First-principles data

Ba2PdAs2O8 (C2/m, #12), at 300 K / r2SCAN / intragranular κ_lat along the a axis (grain size 100 nm) 1.7 W/(m K) / κ_L along b in a single 100 nm grain 2.6 W/(m K) / intragrain lattice thermal conductivity along c for a grain size of 100 nm 1.8 W/(m K)
ZrTi2N3 (C2/m) / r2SCAN / theoretical density 6.10 g/cm^3 / decomposition energy ΔE_d (compound minus competing phases) 57 meV per atom / cohesive energy 6.79 eV/atom / electronic DOS g(E_F) 0.40 per eV per atom
GeSi3 (P2/m), -1% biaxial strain in the (010) plane / r2SCAN / E_strain 2.819 meV per atom / average in-plane stress (tensile positive) -2.200 GPa
KOCN (potassium isocyanate) (R3m, #160) / r2SCAN shifted to the HSE06 gap / index of refraction at 589 nm for light polarized perpendicular to the c-axis 1.37 / refractive index n_c at 589 nm 1.72